| Formula | Space group | System | Functional | Remark | Result |
|---|---|---|---|---|---|
| orthorhombic Ag₂GeSe₂S | #36 | free holes | HSE06 + spin-orbit coupling | - | maximum power factor per unit relaxation time (PF/τ) for Seebeck magnitudes ≥ 100 μV/K at 600 K 20 ×10¹⁰ W/(m K² s) |
| triclinic La₂B₄O₉ | #2 | free holes | r2SCAN + spin-orbit coupling | The holes are so heavy that they may hop rather than move in bands, which the calculation assumes | maximum S²σ/τ at 300 K 6.2 ×10¹⁰ W/(m K² s); maximum S²σ/τ at 600 K 5.9 ×10¹⁰ W/(m K² s); maximum S²σ/τ at 900 K 7.0 ×10¹⁰ W/(m K² s) |
| monoclinic ScY₃S₆ | #11 | electron carriers | r2SCAN + spin-orbit coupling | - | maximum S²σ/τ at 300 K 4.9 ×10¹⁰ W/(m K² s); maximum S²σ/τ at 600 K 10 ×10¹⁰ W/(m K² s); maximum S²σ/τ at 900 K 14 ×10¹⁰ W/(m K² s) |
| monoclinic SnGaBa₂As | #11 | electron carriers | r2SCAN + spin-orbit coupling | The undoped crystal's own electrons and holes change the coefficient by 10 μV/K or more up to 10¹⁹ per cm³ at 300 K, up to 10²⁰ at 600 K and up to 10²⁰ at 900 K, and the second set's often at heavier doping and lower temperature too. Those values, of which some even have their sign reversed, hang on the gap, and on giving electrons and holes the same relaxation time. r2SCAN usually makes a gap too narrow. HSE06 gives these bands a gap of 0.22 eV | maximum S²σ/τ at 300 K 14 ×10¹⁰ W/(m K² s); maximum S²σ/τ at 600 K 26 ×10¹⁰ W/(m K² s); maximum S²σ/τ at 900 K 32 ×10¹⁰ W/(m K² s) |
| orthorhombic MgSrSi | #62 | free holes | HSE06 + spin-orbit coupling | - | maximum power factor per unit relaxation time (PF/τ) for Seebeck magnitudes ≥ 100 μV/K at 300 K 7.0 ×10¹⁰ W/(m K² s) |
| WGe2 | Pnma | holes | r2SCAN + spin-orbit coupling | The undoped crystal's own electrons and holes change the coefficient by 10 μV/K or more up to 10²¹ per cm³ at 300 K, up to 10²¹ at 600 K and up to 10²¹ at 900 K, and the second set's often at heavier doping and lower temperature too. Those values hang on the overlap, and on giving electrons and holes the same relaxation time. HSE06 gives these bands no gap | maximum S²σ/τ at 300 K 1.2 ×10¹⁰ W/(m K² s); maximum S²σ/τ at 600 K 3.6 ×10¹⁰ W/(m K² s); maximum S²σ/τ at 900 K 4.9 ×10¹⁰ W/(m K² s) |
| monoclinic RbSH | #11 | electron carriers | r2SCAN + spin-orbit coupling | - | maximum power factor per unit relaxation time (PF/τ) for Seebeck magnitudes ≥ 100 μV/K at 300 K 2.6 ×10¹⁰ W/(m K² s); maximum power factor per unit relaxation time (PF/τ) for Seebeck magnitudes ≥ 100 μV/K at 600 K 7.4 ×10¹⁰ W/(m K² s) |
| hexagonal TbLiGe | #189 | electron carriers | HSE06 | - | maximum S²σ/τ at 300 K 3.4 ×10¹⁰ W/(m K² s); maximum S²σ/τ at 600 K 10 ×10¹⁰ W/(m K² s); maximum S²σ/τ at 900 K 15 ×10¹⁰ W/(m K² s) |
| orthorhombic BeZnS₂ | #33 | electron carriers | HSE06 + spin-orbit coupling | - | maximum S²σ/τ at 300 K 26 ×10¹⁰ W/(m K² s); maximum S²σ/τ at 600 K 67 ×10¹⁰ W/(m K² s); maximum S²σ/τ at 900 K 100 ×10¹⁰ W/(m K² s) |
| monoclinic Ge₃SeS₂ | #11 | free holes | r2SCAN + spin-orbit coupling | The undoped crystal's own electrons and holes change the coefficient by 10 μV/K or more up to 10¹⁸ per cm³ at 600 K and up to 10¹⁹ at 900 K, and the second set's often at heavier doping and lower temperature too. Those values, of which some even have their sign reversed, hang on the gap, and on giving electrons and holes the same relaxation time. r2SCAN usually makes a gap too narrow. HSE06 gives these bands a gap of 0.88 eV | maximum S²σ/τ at 300 K 4.8 ×10¹⁰ W/(m K² s); maximum S²σ/τ at 600 K 13 ×10¹⁰ W/(m K² s) |
| trigonal WIn₂Ba₃O₉ | #164 | free holes | HSE06 + spin-orbit coupling | - | maximum S²σ/τ at 300 K 19 ×10¹⁰ W/(m K² s); maximum S²σ/τ at 600 K 35 ×10¹⁰ W/(m K² s); maximum S²σ/τ at 900 K 42 ×10¹⁰ W/(m K² s) |
| trigonal SnHgSe | #156 | electron carriers | HSE06 + spin-orbit coupling | - | maximum S²σ/τ at 300 K 13 ×10¹⁰ W/(m K² s); maximum S²σ/τ at 600 K 45 ×10¹⁰ W/(m K² s); maximum S²σ/τ at 900 K 81 ×10¹⁰ W/(m K² s) |
| tetragonal Pd₃NiS₄ | #84 | electron carriers | r2SCAN + spin-orbit coupling | The undoped crystal's own electrons and holes change the coefficient by 10 μV/K or more up to 10¹⁸ per cm³ at 300 K, up to 10¹⁹ at 600 K and up to 10²⁰ at 900 K, and the second set's often at heavier doping and lower temperature too. Those values hang on the gap, and on giving electrons and holes the same relaxation time. r2SCAN usually makes a gap too narrow. HSE06 gives these bands a gap of 1.06 eV | maximum S²σ/τ at 300 K 6.2 ×10¹⁰ W/(m K² s); maximum S²σ/τ at 600 K 19 ×10¹⁰ W/(m K² s); maximum S²σ/τ at 900 K 33 ×10¹⁰ W/(m K² s) |
| monoclinic TaGaBaO₅ | #15 | electron carriers | r2SCAN + spin-orbit coupling | - | maximum S²σ/τ at 300 K 6.4 ×10¹⁰ W/(m K² s); maximum S²σ/τ at 600 K 17 ×10¹⁰ W/(m K² s); maximum S²σ/τ at 900 K 28 ×10¹⁰ W/(m K² s) |
| orthorhombic PtK₂Te₂ | #71 | electron carriers | r2SCAN + spin-orbit coupling | The undoped crystal's own electrons and holes change the coefficient by 10 μV/K or more up to 10¹⁸ per cm³ at 900 K, and the second set's often at heavier doping and lower temperature too. Those values hang on the gap, and on giving electrons and holes the same relaxation time. r2SCAN usually makes a gap too narrow. HSE06 gives these bands a gap of 1.39 eV | maximum S²σ/τ at 300 K 23 ×10¹⁰ W/(m K² s); maximum S²σ/τ at 600 K 45 ×10¹⁰ W/(m K² s); maximum S²σ/τ at 900 K 66 ×10¹⁰ W/(m K² s) |
| B-Ta₂O₅ | - | free holes | r2SCAN + spin-orbit coupling | - | maximum S²σ/τ at 300 K 9.7 ×10¹⁰ W/(m K² s); maximum S²σ/τ at 600 K 19 ×10¹⁰ W/(m K² s); maximum S²σ/τ at 900 K 26 ×10¹⁰ W/(m K² s) |
| hexagonal MgCaGe | #189 | electron carriers | HSE06 + spin-orbit coupling | - | maximum S²σ/τ at 300 K 29 ×10¹⁰ W/(m K² s); maximum S²σ/τ at 600 K 65 ×10¹⁰ W/(m K² s); maximum S²σ/τ at 900 K 92 ×10¹⁰ W/(m K² s) |
| monoclinic TaInO₃ | #12 | free holes | HSE06 + spin-orbit coupling | - | maximum S²σ/τ at 300 K 15 ×10¹⁰ W/(m K² s); maximum S²σ/τ at 600 K 24 ×10¹⁰ W/(m K² s); maximum S²σ/τ at 900 K 28 ×10¹⁰ W/(m K² s) |
| triclinic BiY₃O₇ | #2 | free holes | HSE06 + spin-orbit coupling | - | maximum S²σ/τ at 300 K 9.8 ×10¹⁰ W/(m K² s); maximum S²σ/τ at 600 K 14 ×10¹⁰ W/(m K² s); maximum S²σ/τ at 900 K 15 ×10¹⁰ W/(m K² s) |
| CdZn3Se4 | P-43m | holes | r2SCAN + spin-orbit coupling | - | maximum S²σ/τ at 300 K 7.1 ×10¹⁰ W/(m K² s); maximum S²σ/τ at 600 K 27 ×10¹⁰ W/(m K² s); maximum S²σ/τ at 900 K 56 ×10¹⁰ W/(m K² s) |
| alpha-Ge₃N₄ | - | free holes | HSE06 + spin-orbit coupling | - | maximum S²σ/τ at 300 K 16 ×10¹⁰ W/(m K² s); maximum S²σ/τ at 600 K 21 ×10¹⁰ W/(m K² s); maximum S²σ/τ at 900 K 23 ×10¹⁰ W/(m K² s) |
| triclinic AuCu₃S₂ | #1 | free holes | HSE06 + spin-orbit coupling | - | maximum S²σ/τ at 300 K 3.7 ×10¹⁰ W/(m K² s); maximum S²σ/τ at 600 K 11 ×10¹⁰ W/(m K² s); maximum S²σ/τ at 900 K 25 ×10¹⁰ W/(m K² s) |
| AgReO4 | I41/a | electrons | HSE06 + spin-orbit coupling | - | maximum S²σ/τ at 300 K 8.6 ×10¹⁰ W/(m K² s); maximum S²σ/τ at 600 K 19 ×10¹⁰ W/(m K² s); maximum S²σ/τ at 900 K 28 ×10¹⁰ W/(m K² s) |
| wurtzite ZnO | - | free holes | r2SCAN + spin-orbit coupling | The undoped crystal's own electrons and holes change the coefficient by 10 μV/K or more up to 10¹⁸ per cm³ at 900 K, and the second set's often at heavier doping and lower temperature too. Those values hang on the gap, and on giving electrons and holes the same relaxation time. r2SCAN usually makes a gap too narrow. HSE06 gives these bands a gap of 2.52 eV | maximum power factor per unit relaxation time (PF/τ) for Seebeck magnitudes ≥ 100 μV/K at 300 K 12 ×10¹⁰ W/(m K² s) |